Q: What does r2SCAN+rVV10 give for the I2SeTh2(0001) surface [R-3m, rhombohedral]?
A: The work function Φ is 3.31 eV.

Task: estimate the r2SCAN+rVV10 result for Ag5Cl12Pt [P-1, triclinic].
Answer: net spin moment with SOC 2.98 μB per formula unit

Q: What does r2SCAN+DMFT at 600 K with a fixed double counting give for FeNiSi [Pnma, orthorhombic] (double counting: fixed, bands: r2scan, kelvin: 600)?
A: The percentage of magnetic-ion-derived states at the poorer edge of the DMFT gap Eg, reported as 0 if Eg is zero or set by a wide band is 0.00 % and the mean long-time local moment on iron in dynamical mean-field theory is 0.73 μB.

Task: estimate the r2SCAN meta-GGA result for Co8Ir [I4/mmm].
Answer: rms displacement of Co along c at 298 K 0.067 Å, 298 K rms displacement ⟨u_⊥c²⟩^(1/2) of cobalt atoms 0.067 Å, rms displacement of Ir along c at 298 K 0.060 Å and 298 K rms displacement ⟨u_⊥c²⟩^(1/2) of iridium atoms 0.060 Å

Q: What does r2SCAN meta-GGA give for C8KO6Ta3Ti9 [P31m, trigonal] (face: (2 -1 4))?
A: The weighted surface energy γ̄ (Wulff shape) is 0.72 J/m^2, the fraction of the Wulff shape covered by the predominant {hkl} family is 63 %, the flatness of the Wulff construction is 4.12, the degree of elongation of the equilibrium particle shape is 1, the particle sphericity from the Wulff construction is 0.64 and the energy of formation for a particle 5 nanometres in size is -1.611 eV per atom.

Q: What does r2SCAN+rVV10 with HSE06 band edges give for a v_Se center in BeHg4Se5 [I-4, tetragonal] (growth environment most conducive to this defect, lattice site 2c (0, 0.5, 0.25)) (remark: further charges may be stable)?
A: The defect formation energy with EF halfway between the VBM and CBM is 0.59 eV.

Task: estimate the r2SCAN meta-GGA result for BC2Hf6 [P-31c, trigonal].
Answer: average volume per atom 16.8 Å³/atom

Task: estimate the r2SCAN+SOC result for hole transport in ClO4Sb3 [P2/c, monoclinic].
Answer: (PF/τ)_max (300 K) 12 ×10¹⁰ W/(m K² s), (PF/τ)_max (600 K) 23 ×10¹⁰ W/(m K² s) and (PF/τ)_max (900 K) 28 ×10¹⁰ W/(m K² s)

Task: estimate the r2SCAN+U result for Cr2O13P4 [P2_1/c, monoclinic] (T = 300 K).
Answer: median free path ℓ of the phonons that carry heat 25 nm, median vg of heat-carrying phonons 3.6 km/s and thermal-conductivity-weighted median phonon lifetime 7.4 ps

Q: What does r2SCAN+rVV10 with HSE06 band edges give for interstitial Zn in CdZn2Te3 [Cc] (in the growth that favours it most)?
A: The defect formation energy with EF halfway between the VBM and CBM is 1.94 eV.

Q: What does r2SCAN+SOC give for electrons in Bi7Ta3O18 [P1]?
A: The S (300 K, doping 1e+18 cm⁻³) is -516 uV/K, the S (300 K, doping 1e+19 cm⁻³) is -320 uV/K, the S (300 K, doping 1e+20 cm⁻³) is -143 uV/K and the S (300 K, doping 1e+21 cm⁻³) is -22 uV/K.

Q: What does r2SCAN+rVV10 give for Ba4KOSb3 [I4/mcm, tetragonal]?
A: The rms displacement of K along c at 298 K is 0.236 Å, the 298 K rms displacement ⟨u_⊥c²⟩^(1/2) of potassium atoms is 0.126 Å, the rms displacement of Ba along c at 298 K is 0.110 Å, the 298 K rms displacement ⟨u_⊥c²⟩^(1/2) of barium atoms is 0.116 Å, the rms displacement of Sb along c at 298 K is 0.119 Å and the 298 K rms displacement ⟨u_⊥c²⟩^(1/2) of antimony atoms is 0.109 Å.

Task: estimate the r2SCAN meta-GGA result for the AuCu3-type Sn3Y(111) surface (Sn3Y termination above Sn3Y).
Answer: work function Φ 3.94 eV

Task: estimate the r2SCAN meta-GGA result for an isolated Cu impurity in NZr [P6_3/mmc, hexagonal].
Answer: Cu impurity relaxation volume Ω_rel -1.6 Å3 and change in heat of solution ΔH_sol on going from the elemental reference to saturation 0.00 eV

Task: estimate the r2SCAN meta-GGA result for LiPd3Si2 [Imm2].
Answer: magnetic moment 0.00 μ_B/atom

Task: estimate the r2SCAN meta-GGA result for HfMo2Nb3 [P4/mmm, tetragonal].
Answer: principal EFG component Vzz at the Hf site -2.93 ×10²¹ V/m², asymmetry parameter of the electric field gradient at Hf 0.00, magnitude of e²qQ/h at the Hf site 239 MHz and max. NQR freq. (Hf) 51.2 MHz